Calculations on Mo7Ni (Im-3m) with PBEsol (remark: without LO-TO splitting) yield a highest zone-center phonon frequency of 274 cm⁻¹. With HSE06, we obtain for MgHg2S3 (Cc) (under uniaxial strain of +2.4% in the [010] direction) a volume of 25 Å³ per atom. With r2SCAN+U+rVV10, we obtain for KTlCoCl4 (P21/m) an electrons per atom (filled shells, K 3p) of 6.0, a band centre from the valence band top (filled shells, K 3p) of -12.00 eV, an electrons per atom (filled shells, Tl 6s) of 1.9, a band centre from the valence band top (filled shells, Tl 6s) of -3.02 eV, an electrons per atom (filled shells, Tl 6p) of 0.8 and an electrons per atom (filled shells, Co 3d) of 7.2. Calculations on WPO5 (P2_12_12_1) with r2SCAN+U yield an electron mass (along a) of 4.2 m_e, an electron mass (along c) of 11 m_e and an electron mass (along b) of 11 m_e. With HSE06, we obtain for schafarzikite-type NiSb2O4(210) surface (terminated by 2 O (out of Ni2Sb2O4) over Sb (out of SbO2), Sb (out of SbO2), O, O (out of SbO2), Ni2SbO2 (out of Ni2Sb2O4) and SbO2, from the bulk band edges) a surface electron affinity of 4.0 eV. Calculations on Cu3AsSe4 (Pmn2_1) with r²SCAN yield a states at the Fermi level per eV per atom of its element (Cu 3d) of 0.12, a states at the Fermi level per eV per atom of its element (As 4s) of 0.12, a states at the Fermi level per eV per atom of its element (As 4p) of 0.018 and a states at the Fermi level per eV per atom of its element (Se 4p) of 0.20. Calculations on rhodonite (manganese metasilicate) (at a temperature of 300 K) with r2SCAN+U yield a lattice thermal conductivity within one 100 nm grain (a) of 1.6 W/(m K), a lattice thermal conductivity within one 100 nm grain (b) of 1.6 W/(m K) and a lattice thermal conductivity within one 100 nm grain (c) of 1.9 W/(m K). With GFN1-xTB (tight binding), we obtain for Al4BP5 (R3m) a lowest optical phonon at the zone centre (negative if imaginary) of 67.11 cm⁻¹. Calculations on BaAgP(0001) [P6_3/mmc] on a MoTe2(0001) [P6_3/mmc] substrate with r2SCAN+rVV10 yield a work of separation of 0.465 J/m², a shortest distance across of 3.47 Å and an interface dipole of -2.43 eV. With HSE06, we obtain for C on N's site in Ga27As26N (P1) a transition level above valence band (0/-1) of 0.02 eV and a transition level below conduction band (0/-1) of 1.04 eV. Calculations on C18H10CuN4O4 (P-1) with HSE06 yield a calculated band gap of 3.6 eV. Calculations on C12H7Cl4NO2S (P-1) with r2SCAN+rVV10 yield a mean Bader basin volume (C) of 10.1 Å³, a mean Bader basin volume (H) of 5.6 Å³, a mean Bader basin volume (O) of 17.5 Å³, a mean Bader basin volume (N) of 13.2 Å³, a mean Bader basin volume (S) of 5.6 Å³ and a mean Bader basin volume (Cl) of 30.0 Å³. Calculations on iron trifluoride (I4/mcm) with r2SCAN+U yield a density of 3.38 g/cm³. In the lab, FeF3 (R-3c) shows a density of 3.52 g/cm³ (293 K). With r2SCAN+rVV10, we obtain for C11H14ClN3O (P2_1) a mean electron effective mass of 2.00 electron masses. With r²SCAN, we obtain for La2ZrN2Te2 (I4/mmm) a field gradient Vzz (Te) of 7.32 ×10²¹ V/m² and a field gradient's asymmetry (Te) of 0.00. With rVV10, we obtain for AuAsSe (Cm) a formation energy of 0.0 eV per atom. Calculations on V4SnC2As (P-6m2) with r²SCAN yield a unscreened plasma energy of free electrons of 3.61 eV, a least unscreened plasma energy over polarisations of 2.92 eV, a lowest plasmon of 17.71 eV, a plasmonic quality −ε1/ε2 at 633 nm of 0.00, a sunlight absorbed by an opaque piece of 43 % and a daylight through a 10 nm film of 27 %. With r²SCAN, we obtain for ScInAl2 (P4/mmm) an electrons per atom (filled shells, Al 3p) of 2.1 and a band centre from the Fermi level (filled shells, Al 3p) of -3.67 eV. With HSE06, we obtain for BaCu2S2 (I4/mmm) an electronic permittivity of 6.99, a refractive index of 2.64, a birefringence of 0.044, a reflectance below the gap of 0.204 and an electronic polarisability of 15.2 Å³ per formula unit. Calculations on wurtz-kesterite Ag2ZnSiS4 with HSE06 yield a calculated least direct gap of 3.07 eV and a calculated band gap with spin-orbit coupling of 2.95 eV. Experiment gives it an optical gap of 3.28 eV and a band gap of 3.28 eV (monoclinic, direct). Calculations on pyrite-type zinc diselenide with r2SCAN + spin-orbit coupling (remark: The undoped crystal's own electrons and holes change the coefficient by 10 μV/K or more up to 10¹⁸ per cm³ at 900 K, and the second set's often at heavier doping and lower temperature too. Those values hang on the gap, and on giving electrons and holes the same relaxation time. r2SCAN usually makes a gap too narrow. HSE06 gives these bands a gap of 1.64 eV) yield a undoped Seebeck coefficient with scattering by density of states (600 K) of 361 μV/K and a undoped Seebeck coefficient with scattering by density of states (900 K) of 333 μV/K. With r²SCAN, we obtain for Sr2AuF6 (Cmce) a bulk modulus of 70 GPa. With r²SCAN, we obtain for Sr2ZrSnO6 (P2_1/c) a formation energy of -3.1 eV per atom. With r2SCAN+rVV10, we obtain for SrMgTe2 (Pnma) a vibrational free energy (50 K) of 21 meV/atom, a vibrational free energy (100 K) of 14 meV/atom, a vibrational free energy (200 K) of -14 meV/atom, a vibrational free energy (298 K) of -53 meV/atom, a vibrational free energy (600 K) of -218 meV/atom and a vibrational free energy (1000 K) of -496 meV/atom.